Within DFT (r2SCAN), hexagonal ReTcB₄ (rhenium technetium boride) (P6̄m2) is found to have a cell volume V of 54.12 Å³ and a number of atoms in the cell of 6.
Within r2SCAN+rVV10, orthorhombic Ni-Ag-In compound Ni₂Ag₆In (Immm) is found to have a cell volume V (18 atoms) of 284.4 Å³ and a volume per atom of 15.80 Å³.
Within r2SCAN+rVV10, monoclinic Cr-Cu compound Cr₅Cu (P2/m) is found to have a cell volume V of 67.79 Å³, a number of atoms in the cell of 6 and a volume per atom of 11.30 Å³.
tetragonal AlPS₄ (P4̄2c) was studied in DFT (LDA), where its cell volume V equals 266.8 Å³ and its number of atoms in the cell equals 12.